Task: estimate the optB88-vdW result for Nb2TaMo [Fm-3m, no. 225].
Answer: unit cell volume (16 atoms) 280.2 Å³

Q: What does r²SCAN+rVV10 give for SnSe2 (stannic selenide) [C2/m, no. 12]?
A: The unit cell volume is 821.7 Å³ and the number of atoms in the cell is 30.